Q: What does r2SCAN+rVV10 with HSE06 band edges give for the 2D heterostructure MoO3/SiH (remark: unreliable, as it has next to no gap; this method failed a lab check: barrier for holes)?
A: The valence band offset ΔEv (positive if lower in the top layer) is 2.40 eV.